Calculated properties

amorphous Sn79Al21 oxide by r2SCAN+rVV10 (remark: a learned potential made the glass) => ρ 5.97 g/cm^3
Ba4IrBr4 (barium iridium bromide) (C2/m, No. 12) by r2SCAN+rVV10 => volume per atom 35.8 Å³/atom
BaCuPdF6 (C2) by r2SCAN+U => magnetic moment on the copper atom -0.81 Bohr magnetons, magnetic moment on the palladium atom 1.40 Bohr magnetons
Sc2Hf2Zr3 (C2/m) by DFT (r2SCAN) => Sc 3d partial density of states at the Fermi level per eV per Sc atom 0.70, Hf 5d partial density of states at the Fermi level per eV per Hf atom 0.81, Zr 4d partial density of states at the Fermi level per eV per Zr atom 0.82